DFT results

double perovskite Ca₂ScTaO₆ by DFT (r2SCAN) => conventional cell volume 243.8 Å³, number of atoms in the cell 20
DyNi₂B₂ (C2/c) by DFT (r2SCAN) => unit cell volume 238.8 Å³, number of atoms in the cell 20
MgCdSi₂Sb₄ (I-4) by hybrid DFT (HSE06) => cell volume V 482.3 Å³, number of formula units Z 2, volume per atom 30.14 Å³
NbSeF2 (P4/mmm) by DFT (PBE) => unit cell volume 84.91 Å³, number of formula units Z 1
MnRh₂Al (P4/mmm) by DFT (r2SCAN) => volume of the conventional unit cell (Z = 1) 54.19 Å³
D023 MnPd3 (I4/mmm) by DFT (r2SCAN) => volume of the conventional unit cell (Z = 4) 237.8 Å³
rutile HfO2 (P42/mnm) by DFT (PBEsol) => unit cell volume 73.47 Å³, number of formula units Z 2, volume per atom 12.24 Å³
LaIrSi (P2₁3) by DFT (r2SCAN) => volume of the unit cell (Z = 4) 263.4 Å³, volume per atom 21.95 Å³
Rb₂GeH₂ (P-1) by DFT (r2SCAN) => cell volume (10 atoms) 365.0 Å³, volume per atom 36.50 Å³
SrIrCoSi₂ (I-4m2) by optPBE-vdW => cell volume V 175.9 Å³, number of formula units Z 2
Eu₃In₂P₄ (Pnnm) by DFT (LDA) => volume of the unit cell 411.8 Å³, number of formula units Z 2, volume per atom 22.88 Å³
GeZnO₂ (R-3m) by MACE-MPA-0 (machine-learned potential) => unit cell volume (hexagonal axes) 142.5 Å³, number of atoms in the cell 12